Within r²SCAN, TaPt$_9$Ga$_2$ in P4/mmm, tetragonal is found to have an energy above hull of 0.0 meV/atom, a cohesive energy of 5.99 eV/atom, a states at Fermi level of 0.40 per eV per atom, an unenhanced Sommerfeld coefficient of 11.4 mJ/(mol K²), a density of 18.9 g/cm³ and a formation energy with spin-orbit coupling of -0.568 eV/atom.
Within r²SCAN, BeHgS$_2$ in R3m, rhombohedral is found to have an entropy at 298.15 K of 119.64 J/(mol K).
Ba3In2Sn9 in Immm was studied in r²SCAN, where its energy above hull equals 95 meV/atom, its cohesive energy equals 3.24 eV/atom, its states at Fermi level equals 0.37 per eV per atom, its unenhanced Sommerfeld coefficient equals 12.3 mJ/(mol K²), its density equals 6.35 g/cm³ and its formation energy with spin-orbit coupling equals -0.369 eV/atom.
Co$_5$Ni in P4/mmm, tetragonal (with the lattice vectors of Rh$_5$Ni) was studied in PBEsol+DMFT, where its electronic heat capacity coefficient γ equals 269.64 mJ/(mol K²).
Within r²SCAN, La$_5$Pd$_2$Au$_2$ in Cmce, orthorhombic is found to have an energy above hull of 55 meV/atom, a cohesive energy of 4.59 eV/atom, a states at Fermi level of 1.00 per eV per atom, an unenhanced Sommerfeld coefficient of 21.24 mJ/(mol K²), a density of 8.58 g/cm³ and a formation energy with spin-orbit coupling of -0.744 eV/atom.
ScNiPdIn in F-43m, cubic was studied in PBEsol+DMFT, where its electronic heat capacity coefficient γ equals 6.180 mJ/(mol K²).
Within r²SCAN, Sr$_2$Fe$_3$O$_3$Se$_2$ in Pbam, orthorhombic is found to have a vibrational entropy (50 K) of 27 J/(mol K), a vibrational entropy (100 K) of 97 J/(mol K), a vibrational entropy (200 K) of 217 J/(mol K), a vibrational entropy (298 K) of 303 J/(mol K), a vibrational entropy (600 K) of 467 J/(mol K) and a vibrational entropy (1000 K) of 592 J/(mol K).
W$_2$Co in I4/mcm, tetragonal was studied in PBEsol+DMFT, where its electronic heat capacity coefficient γ equals 7.215 mJ/(mol K²).
a-HfO$_2$–La$_2$O$_3$–ZrO$_2$ (65.4 mol% HfO$_2$, 23.5 mol% La$_2$O$_3$, 11.1 mol% ZrO$_2$) was studied in r2SCAN+rVV10 (remark: a learned potential made the glass), where its vibrational entropy at 300 K equals 2.71 k_B per atom and its zero-point energy equals 60.8 meV/atom.
Within PBEsol+DMFT, MgTiCdGa in Pmmm, orthorhombic (-1.5% (010) biaxial strain) is found to have an electronic heat capacity coefficient γ of 6.080 mJ/(mol K²).
Within r²SCAN, Y$_2$Ir$_{12}$P$_7$ in P-3, trigonal is found to have an energy above hull of 29 meV/atom, a cohesive energy of 6.33 eV/atom, a states at Fermi level of 0.44 per eV per atom, an unenhanced Sommerfeld coefficient of 22.1 mJ/(mol K²), a density of 14.45 g/cm³ and a formation energy with spin-orbit coupling of -0.707 eV/atom.
Ag$_3$Zr$_2$F$_{14}$ in P-1, triclinic was studied in r²SCAN, where its isochoric heat capacity (50 K) equals 112 J/(mol K), its isochoric heat capacity (100 K) equals 228 J/(mol K), its isochoric heat capacity (200 K) equals 355 J/(mol K), its isochoric heat capacity (298 K) equals 408 J/(mol K), its isochoric heat capacity (600 K) equals 454 J/(mol K) and its isochoric heat capacity (1000 K) equals 467 J/(mol K).
Ca$_2$PtGa$_2$ in C2/m, monoclinic was studied in r²SCAN, where its energy above hull equals 39 meV/atom, its cohesive energy equals 3.90 eV/atom, its states at Fermi level equals 0.52 per eV per atom, its unenhanced Sommerfeld coefficient equals 6.10 mJ/(mol K²), its density equals 6.09 g/cm³ and its formation energy with spin-orbit coupling equals -0.787 eV/atom.
Ta$_4$W$_3$Mo$_4$ in C2/m, monoclinic was studied in r²SCAN, where its energy above hull equals 76 meV/atom, its cohesive energy equals 7.21 eV/atom, its states at Fermi level equals 0.44 per eV per atom, its unenhanced Sommerfeld coefficient equals 11.3 mJ/(mol K²), its density equals 15.23 g/cm³ and its formation energy with spin-orbit coupling equals -0.100 eV/atom.
Within r²SCAN, In$_7$Bi in Fm-3m, cubic is found to have a cohesive energy of 2.35 eV/atom, a states at Fermi level of 0.43 per eV per atom, an unenhanced Sommerfeld coefficient of 8.16 mJ/(mol K²), a density of 7.68 g/cm³ and a formation energy with spin-orbit coupling of 0.029 eV/atom.
Within r²SCAN, Ta$_2$NbSi$_6$ in C222, orthorhombic is found to have an energy above hull of 0.0 meV/atom, a cohesive energy of 6.08 eV/atom, a states at Fermi level of 0.32 per eV per atom, an unenhanced Sommerfeld coefficient of 6.84 mJ/(mol K²), a density of 7.96 g/cm³ and a formation energy with spin-orbit coupling of -0.484 eV/atom.
Nb2SnReSe8 in Cm was studied in PBEsol+DMFT, where its electronic heat capacity coefficient γ equals 13.96 mJ/(mol K²).
Within r²SCAN, ZrPdGa5 in P4/mmm is found to have an energy above hull of 47 meV/atom, a cohesive energy of 3.87 eV/atom, a states at Fermi level of 0.35 per eV per atom, an unenhanced Sommerfeld coefficient of 5.88 mJ/(mol K²) and a density of 7.50 g/cm³.
perovskite YGaO3 in Pnma was studied in r²SCAN, where its vibrational entropy (50 K) equals 4.0 J/(mol K), its vibrational entropy (100 K) equals 19.5 J/(mol K), its vibrational entropy (200 K) equals 58.5 J/(mol K), its vibrational entropy (298 K) equals 93.5 J/(mol K), its vibrational entropy (600 K) equals 169.5 J/(mol K) and its vibrational entropy (1000 K) equals 230.5 J/(mol K).
Cu$_{10}$Ge$_3$ in P6$_3$, hexagonal was studied in r²SCAN, where its energy above hull equals 36 meV/atom, its cohesive energy equals 3.85 eV/atom, its states at Fermi level equals 0.21 per eV per atom, its unenhanced Sommerfeld coefficient equals 6.5 mJ/(mol K²) and its density equals 8.70 g/cm³.
ZrNbCo in Fddd, orthorhombic was studied in r²SCAN, where its energy above hull equals 117 meV/atom, its cohesive energy equals 5.71 eV/atom, its states at Fermi level equals 0.97 per eV per atom, its unenhanced Sommerfeld coefficient equals 6.87 mJ/(mol K²) and its density equals 8.10 g/cm³.
As measured, AuCd3 (P63cm) has a density of 10.88 g/cm³ (Cu3P type, X-ray density, X-ray diffraction). Within r²SCAN, AuCd$_3$ in P6$_3$cm, hexagonal is found to have an energy above hull of 0.0 meV/atom, a cohesive energy of 1.83 eV/atom, a states at Fermi level of 0.20 per eV per atom, an unenhanced Sommerfeld coefficient of 1.84 mJ/(mol K²), a density of 10.65 g/cm³ and a formation energy with spin-orbit coupling of -0.176 eV/atom.
Within r²SCAN, Co$_{36}$Fe$_{36}$Nb$_4$Si$_{4.8}$B$_{19.2}$ metallic glass (at.%) (remark: a learned potential made the glass) is found to have a vibrational entropy at 300 K of 3.02 k_B per atom and a zero-point energy of 48.7 meV/atom.
Experimentally, VN (B1, Fm-3m) has a Sommerfeld coefficient of 8.6 mJ/(mol K²) (low-temperature specific heat). VN (vanadium nitride) in I4/mmm, tetragonal was studied in PBEsol+DMFT, where its electronic heat capacity coefficient γ equals 6.004 mJ/(mol K²).
Li$_2$PdGa in F-43m, cubic was studied in r²SCAN, where its vibrational entropy (50 K) equals 11.6 J/(mol K), its vibrational entropy (100 K) equals 36.4 J/(mol K), its vibrational entropy (200 K) equals 80.4 J/(mol K), its vibrational entropy (298 K) equals 113.2 J/(mol K), its vibrational entropy (600 K) equals 178.4 J/(mol K) and its vibrational entropy (1000 K) equals 228.4 J/(mol K).
ZrCrSi in Pnma was studied in r²SCAN, where its vibrational entropy (50 K) equals 3.6 J/(mol K), its vibrational entropy (100 K) equals 18.9 J/(mol K), its vibrational entropy (200 K) equals 51.9 J/(mol K), its vibrational entropy (298 K) equals 77.1 J/(mol K), its vibrational entropy (600 K) equals 126.3 J/(mol K) and its vibrational entropy (1000 K) equals 163.8 J/(mol K).
Within r2SCAN+U, CaNi$_2$Fe(PO$_4$)$_3$ in Imma, orthorhombic is found to have a vibrational entropy (50 K) of 13 J/(mol K), a vibrational entropy (100 K) of 65 J/(mol K), a vibrational entropy (200 K) of 192 J/(mol K), a vibrational entropy (298 K) of 302 J/(mol K), a vibrational entropy (600 K) of 560 J/(mol K) and a vibrational entropy (1000 K) of 783 J/(mol K).
SmBe$_2$ScS$_5$ in Cm, monoclinic was studied in PET-OMat, harmonic, on a structure that the potential relaxed and DFT didn't, where its ratio of the lowest phonon gap's upper edge to its lower (1 if there is no gap) by a learned potential equals 1, its zero-point energy by a learned potential equals 51.6 meV per atom and its vibrational entropy at 298 K by a learned potential equals 215.1 J/(mol K).
Within r²SCAN, Ti$_2$CrPt in Fm-3m, cubic is found to have an energy above hull of 92 meV/atom, a cohesive energy of 5.15 eV/atom, a states at Fermi level of 0.22 per eV per atom, an unenhanced Sommerfeld coefficient of 2.08 mJ/(mol K²), a density of 9.83 g/cm³ and a formation energy with spin-orbit coupling of -0.522 eV/atom.
In the lab, MgFe2O4 (Fd-3m) shows a heat capacity of 34.35 cal/(mol K) (298 K). Within r2SCAN+U, MgFe2O4 in Fd-3m is found to have an isochoric heat capacity (50 K) of 9.8 J/(mol K), an isochoric heat capacity (100 K) of 41.3 J/(mol K), an isochoric heat capacity (200 K) of 100.8 J/(mol K), an isochoric heat capacity (298 K) of 132.3 J/(mol K), an isochoric heat capacity (600 K) of 161.7 J/(mol K) and an isochoric heat capacity (1000 K) of 170.1 J/(mol K).
Within r²SCAN, NiPd$_4$ in R-3m, rhombohedral is found to have an energy above hull of 7 meV/atom, a cohesive energy of 4.22 eV/atom, a states at Fermi level of 0.79 per eV per atom, an unenhanced Sommerfeld coefficient of 9.30 mJ/(mol K²) and a density of 11.28 g/cm³.
HgCd$_2$S$_3$ in Cc, monoclinic was studied in r2SCAN+rVV10, where its vibrational entropy (50 K) equals 52.2 J/(mol K), its vibrational entropy (100 K) equals 103.8 J/(mol K), its vibrational entropy (200 K) equals 181.8 J/(mol K), its vibrational entropy (298 K) equals 235.2 J/(mol K), its vibrational entropy (600 K) equals 336.0 J/(mol K) and its vibrational entropy (1000 K) equals 411.6 J/(mol K).